formula & space group & functional & mean atomic volume [Å³ per atom] \\
\hline
MgTaPtAu & P4mm & PET-OMat-S (machine-learned potential) & 17 \\